Computed values

Al8Ni4Sr in I4/mmm, No. 139 by DFT-r2SCAN -> energy above hull 70 meV/atom, cohesive energy 4.27 eV/atom, states at Fermi level 0.29 per eV per atom, unenhanced Sommerfeld coefficient 9.0 mJ/(mol K²), density 4.70 g/cm³
GaTaTiC in P63mc, No. 186 by DFT-r2SCAN -> energy above hull 0.0 meV/atom, cohesive energy 6.54 eV/atom, states at Fermi level 0.27 per eV per atom, unenhanced Sommerfeld coefficient 2.60 mJ/(mol K²), density 9.33 g/cm³, formation energy with spin-orbit coupling -0.766 eV/atom
YSrSi2 in Amm2, No. 38 by DFT-r2SCAN -> energy above hull 103 meV/atom, cohesive energy 4.43 eV/atom, states at Fermi level 0.43 per eV per atom, unenhanced Sommerfeld coefficient 4.08 mJ/(mol K²), density 3.94 g/cm³
La3Ru3Ga in Cmcm by DFT-r2SCAN -> energy above hull 70 meV/atom, cohesive energy 5.13 eV/atom, states at Fermi level 0.60 per eV per atom, unenhanced Sommerfeld coefficient 9.94 mJ/(mol K²), density 8.37 g/cm³
IrNiScSi3 in I4/mmm, No. 139 by DFT-r2SCAN -> energy above hull 37 meV/atom, cohesive energy 5.75 eV/atom, states at Fermi level 0.34 per eV per atom, unenhanced Sommerfeld coefficient 4.86 mJ/(mol K²), density 7.02 g/cm³, formation energy with spin-orbit coupling -0.775 eV/atom
Au4Mg2YBa in R-3m, No. 166 by DFT-r2SCAN -> energy above hull 49 meV/atom, cohesive energy 3.63 eV/atom, states at Fermi level 0.49 per eV per atom, unenhanced Sommerfeld coefficient 9.12 mJ/(mol K²), density 9.21 g/cm³, formation energy with spin-orbit coupling -0.738 eV/atom
Co2LuGe2 in I4/mmm, No. 139 by DFT-r2SCAN -> energy above hull 0.0 meV/atom, cohesive energy 4.81 eV/atom, states at Fermi level 0.35 per eV per atom, unenhanced Sommerfeld coefficient 4.10 mJ/(mol K²), density 9.61 g/cm³
InIr2Ba6 in Immm, No. 71 by DFT-r2SCAN -> energy above hull 72 meV/atom, cohesive energy 3.46 eV/atom, states at Fermi level 0.51 per eV per atom, unenhanced Sommerfeld coefficient 10.89 mJ/(mol K²), density 6.24 g/cm³, formation energy with spin-orbit coupling -0.235 eV/atom
fluorite-type plutonium dihydride (PuH2) by DFT-r2SCAN -> energy above hull 0.0 meV/atom, cohesive energy 3.27 eV/atom, states at Fermi level 0.016 per eV per atom, unenhanced Sommerfeld coefficient 0.12 mJ/(mol K²), density 10.77 g/cm³, formation energy with spin-orbit coupling -0.622 eV/atom; vs expt.: density 10.4 g/cm³ (298 K), formation enthalpy -31.7 kcal/mol (298 K)
Ce2CmO6 in P-3m1, No. 164 by DFT-r2SCAN -> energy above hull 6 meV/atom, cohesive energy 6.68 eV/atom, states at Fermi level 0.19 per eV per atom, unenhanced Sommerfeld coefficient 0.53 ×10⁻⁴ k_B/K per atom, density 8.63 g/cm³, net moment 6 μB per formula unit
RhRu2La6 in C2/m, No. 12 by DFT-r2SCAN -> energy above hull 32 meV/atom, cohesive energy 5.01 eV/atom, states at Fermi level 0.70 per eV per atom, unenhanced Sommerfeld coefficient 14.85 mJ/(mol K²), density 6.72 g/cm³
MgCo in Fd-3m by DFT-r2SCAN -> energy above hull 42 meV/atom, cohesive energy 3.18 eV/atom, states at Fermi level 0.75 per eV per atom, unenhanced Sommerfeld coefficient 3.52 mJ/(mol K²), density 4.54 g/cm³